Computed values

At the r2SCAN+rVV10 level, orthorhombic ordered CsI0.8Br0.2 [Imm2] shows a density of 4.45 g/cm^3, a signed distance to the hull of all other phases (positive above) of 24 meV per atom and a cohesive energy per atom of 2.95 eV/atom.